Calculated properties

We ran r²SCAN on hexagonal Rh3Nb (P6_3/mmc) and found that its reflectance (450 nm) is 69 %, its reflectance (550 nm) is 62 %, its reflectance (633 nm) is 57 % and its reflectance (650 nm) is 57 %.
We ran r²SCAN on Ta6W5Al (Immm) and found that its reflectance (450 nm) is 50 %, its reflectance (550 nm) is 56 %, its reflectance (633 nm) is 59 % and its reflectance (650 nm) is 59 %.
We ran r²SCAN on rhombohedral ZnFe4V3 (R-3m) and found that its reflectance (450 nm) is 55 %, its reflectance (550 nm) is 49 %, its reflectance (633 nm) is 50 % and its reflectance (650 nm) is 51 %.
We ran r²SCAN on Gd3Sn7 (Cmmm) and found that its reflectance (450 nm) is 62 %, its reflectance (550 nm) is 61 %, its reflectance (633 nm) is 63 % and its reflectance (650 nm) is 63 %.
We ran r²SCAN+rVV10 on tetragonal La2SbTe (P4/mmm) and found that its reflectance (450 nm) is 31 %, its reflectance (550 nm) is 30 %, its reflectance (633 nm) is 29 % and its reflectance (650 nm) is 29 %.
We ran r²SCAN on monoclinic Rh2YSb (P2_1/m) and found that its reflectance (450 nm) is 44 %, its reflectance (550 nm) is 46 %, its reflectance (633 nm) is 47 % and its reflectance (650 nm) is 47 %.
We ran r²SCAN+rVV10 on LiAg5Br8 (I-4) and found that its reflectance (450 nm) is 8 %, its reflectance (550 nm) is 7 %, its reflectance (633 nm) is 4 % and its reflectance (650 nm) is 4 %.
We ran r²SCAN on rhombohedral NiV3Ti2 (R-3m) and found that its reflectance (450 nm) is 54 %, its reflectance (550 nm) is 60 %, its reflectance (633 nm) is 63 % and its reflectance (650 nm) is 63 %.
When tetragonal ZrTbSb (I4/mmm) is calculated with r²SCAN+rVV10, the reflectance (450 nm) is 43 %, the reflectance (550 nm) is 42 %, the reflectance (633 nm) is 45 % and the reflectance (650 nm) is 45 %.
When tetragonal AlAuPtPd (P4mm) is calculated with r²SCAN, the reflectance (450 nm) is 48 %, the reflectance (550 nm) is 60 %, the reflectance (633 nm) is 67 % and the reflectance (650 nm) is 67 %.
When tetragonal Zn2MgBa3 (P4/mmm) is calculated with r²SCAN, the reflectance (450 nm) is 59 %, the reflectance (550 nm) is 58 %, the reflectance (633 nm) is 53 % and the reflectance (650 nm) is 52 %.
We ran r²SCAN on monoclinic Rh4SiB (C2/c) and found that its reflectance (450 nm) is 49 %, its reflectance (550 nm) is 59 %, its reflectance (633 nm) is 63 % and its reflectance (650 nm) is 63 %.
When HfZrCTe (P63mc) is calculated with r²SCAN, the reflectance (450 nm) is 35 %, the reflectance (550 nm) is 42 %, the reflectance (633 nm) is 49 % and the reflectance (650 nm) is 51 %.
When tetragonal AlIrRh2 (I4/mmm) is calculated with r²SCAN, the reflectance (450 nm) is 60 %, the reflectance (550 nm) is 64 %, the reflectance (633 nm) is 65 % and the reflectance (650 nm) is 65 %.
When rhombohedral Rh3Ti4 (R-3) is calculated with r²SCAN, the reflectance (450 nm) is 43 %, the reflectance (550 nm) is 54 %, the reflectance (633 nm) is 62 % and the reflectance (650 nm) is 63 %.
We ran r²SCAN on orthorhombic Al2Pd8Sb (Imm2) and found that its reflectance (450 nm) is 53 %, its reflectance (550 nm) is 57 %, its reflectance (633 nm) is 57 % and its reflectance (650 nm) is 56 %.